DFT results

Formula & Space group & Functional & Result \\
\hline
La$_{2}$(CN$_{2}$)NCl & Cmmm, No. 65 & r2SCAN meta-GGA & mean atoms-in-molecules (AIM) charge on La 1.99 e; mean atoms-in-molecules (AIM) charge on C 1.76 e; mean atoms-in-molecules (AIM) charge on N -1.65 e; mean atoms-in-molecules (AIM) charge on Cl -0.80 e \\
Y$_{5}$HfSb$_{6}$ & C2/m, No. 12 & r²SCAN+rVV10 & mean atoms-in-molecules (AIM) charge on Y 1.71 e; mean atoms-in-molecules (AIM) charge on Hf 1.66 e; mean atoms-in-molecules (AIM) charge on Sb -1.70 e \\
La$_{2}$Co$_{4}$Ge$_{3}$P & P4mm, No. 99 & r2SCAN meta-GGA & mean atoms-in-molecules (AIM) charge on La 1.54 e; mean atoms-in-molecules (AIM) charge on Co -0.17 e; mean atoms-in-molecules (AIM) charge on Ge -0.49 e; mean atoms-in-molecules (AIM) charge on P -0.91 e \\
LiPuCl$_{5}$ & C2/c, No. 15 & r²SCAN+U & mean atoms-in-molecules (AIM) charge on Li 0.91 e; mean atoms-in-molecules (AIM) charge on Pu 2.31 e; mean atoms-in-molecules (AIM) charge on Cl -0.64 e \\
HfTi$_{3}$C$_{2}$Sb$_{2}$ & P3m1, No. 156 & r2SCAN meta-GGA & mean atoms-in-molecules (AIM) charge on Hf 1.65 e; mean atoms-in-molecules (AIM) charge on Ti 1.51 e; mean atoms-in-molecules (AIM) charge on C -2.14 e; mean atoms-in-molecules (AIM) charge on Sb -0.96 e \\
monoclinic bismuth iron molybdate & - & r²SCAN+U & mean atoms-in-molecules (AIM) charge on Bi 2.07 e; mean atoms-in-molecules (AIM) charge on Fe 1.88 e; mean atoms-in-molecules (AIM) charge on Mo 2.78 e; mean atoms-in-molecules (AIM) charge on O -1.14 e \\
Ru$_{3}$PtGa$_{4}$ & Pmmm, No. 47 & r2SCAN meta-GGA & mean atoms-in-molecules (AIM) charge on Ru -0.56 e; mean atoms-in-molecules (AIM) charge on Pt -0.92 e; mean atoms-in-molecules (AIM) charge on Ga 0.65 e \\
Ti$_{10}$VSb$_{5}$ & I422, No. 97 & r2SCAN meta-GGA & mean atoms-in-molecules (AIM) charge on Ti 0.93 e; mean atoms-in-molecules (AIM) charge on V -0.68 e; mean atoms-in-molecules (AIM) charge on Sb -1.72 e \\
Nb$_{2}$FePt & P4/mmm, No. 123 & r2SCAN meta-GGA & mean atoms-in-molecules (AIM) charge on Nb 0.90 e; mean atoms-in-molecules (AIM) charge on Fe -0.68 e; mean atoms-in-molecules (AIM) charge on Pt -1.12 e \\
orthorhombic ZnSb & Pbca & r2SCAN meta-GGA & mean atoms-in-molecules (AIM) charge on Zn 0.33 e; mean atoms-in-molecules (AIM) charge on Sb -0.33 e \\
Ca$_{2}$MgIr$_{3}$Ge$_{4}$ & P$\bar{4}$m2, No. 115 & r2SCAN meta-GGA & mean atoms-in-molecules (AIM) charge on Ca 1.43 e; mean atoms-in-molecules (AIM) charge on Mg 1.58 e; mean atoms-in-molecules (AIM) charge on Ir -1.35 e; mean atoms-in-molecules (AIM) charge on Ge -0.10 e \\
NaAc$_{2}$NbO$_{6}$ & P2$_{1}$/c, No. 14 & r2SCAN meta-GGA & mean atoms-in-molecules (AIM) charge on Na 0.86 e; mean atoms-in-molecules (AIM) charge on Ac 2.29 e; mean atoms-in-molecules (AIM) charge on Nb 2.82 e; mean atoms-in-molecules (AIM) charge on O -1.38 e \\
α-AgSbS2 & C2/c & r2SCAN meta-GGA & mean atoms-in-molecules (AIM) charge on Ag 0.43 e; mean atoms-in-molecules (AIM) charge on Sb 1.22 e; mean atoms-in-molecules (AIM) charge on S -0.82 e \\
Ca$_{3}$Au$_{4}$Al$_{4}$ & Immm, No. 71 & r2SCAN meta-GGA & mean atoms-in-molecules (AIM) charge on Ca 1.40 e; mean atoms-in-molecules (AIM) charge on Au -2.51 e; mean atoms-in-molecules (AIM) charge on Al 1.46 e \\
LuBiO$_{3}$ & R$\bar{3}$, No. 148 & r2SCAN meta-GGA & mean atoms-in-molecules (AIM) charge on Lu 2.19 e; mean atoms-in-molecules (AIM) charge on Bi 1.89 e; mean atoms-in-molecules (AIM) charge on O -1.36 e \\
V$_{7}$Rh$_{6}$ & R$\bar{3}$m, No. 166 & r2SCAN meta-GGA & mean atoms-in-molecules (AIM) charge on V 0.91 e; mean atoms-in-molecules (AIM) charge on Rh -1.06 e \\
mercurous fluoride & I4/mmm, No. 139 & r²SCAN+rVV10 & mean atoms-in-molecules (AIM) charge on Hg 0.71 e; mean atoms-in-molecules (AIM) charge on F -0.71 e \\
Na$_{3}$UV$_{2}$S$_{6}$ & C2/m, No. 12 & r2SCAN meta-GGA & mean atoms-in-molecules (AIM) charge on Na 0.86 e; mean atoms-in-molecules (AIM) charge on U 2.11 e; mean atoms-in-molecules (AIM) charge on V 1.40 e; mean atoms-in-molecules (AIM) charge on S -1.25 e \\
Ta$_{3}$SnB$_{2}$ & P6$_{3}$/mmc, No. 194 & r2SCAN meta-GGA & mean atoms-in-molecules (AIM) charge on Ta 1.34 e; mean atoms-in-molecules (AIM) charge on Sn -0.63 e; mean atoms-in-molecules (AIM) charge on B -1.69 e \\
VNi$_{6}$Ir & Amm2, No. 38 & r2SCAN meta-GGA & mean atoms-in-molecules (AIM) charge on V 1.22 e; mean atoms-in-molecules (AIM) charge on Ni -0.07 e; mean atoms-in-molecules (AIM) charge on Ir -0.79 e \\
SnGe$_{2}$Se$_{6}$ & C2/c, No. 15 & r²SCAN+rVV10 & mean atoms-in-molecules (AIM) charge on Sn 1.25 e; mean atoms-in-molecules (AIM) charge on Ge 1.02 e; mean atoms-in-molecules (AIM) charge on Se -0.55 e \\
Sc$_{4}$BiAsTe$_{2}$ & P2/m, No. 10 & r2SCAN meta-GGA & mean atoms-in-molecules (AIM) charge on Sc 1.58 e; mean atoms-in-molecules (AIM) charge on Bi -1.59 e; mean atoms-in-molecules (AIM) charge on As -1.94 e; mean atoms-in-molecules (AIM) charge on Te -1.39 e \\
HfAuAl$_{2}$ & P4/mmm, No. 123 & r2SCAN meta-GGA & mean atoms-in-molecules (AIM) charge on Hf 1.21 e; mean atoms-in-molecules (AIM) charge on Au -2.13 e; mean atoms-in-molecules (AIM) charge on Al 0.46 e \\
Ni3GaTe2 & P63/mmc & r²SCAN+rVV10 & mean atoms-in-molecules (AIM) charge on Ni -0.10 e; mean atoms-in-molecules (AIM) charge on Ga 0.42 e; mean atoms-in-molecules (AIM) charge on Te -0.06 e \\